Simulation summary

At the PBEsol on HSE06 bands + spin-orbit coupling level, zincblende zinc oxide shows an electron mobility averaged over all directions at 300 K of 309.0 cm2/V·s, a mean mobility of electrons parallel to the strained plane at T = 300 K of 309.0 cm2/V·s and an electron mobility μ$_⊥$ (perpendicular to the strained plane, T = 300 K) of 309.0 cm2/V·s. In experiments on ZnO (adamantine, P63mc), the electron mobility is 200 cm²/(V s) (300 K, Hall mobility).

According to DFT (PBE), Rb$_3$SnF$_5$ (I4cm, no. 108) has a heat of formation of -2.52 eV/atom.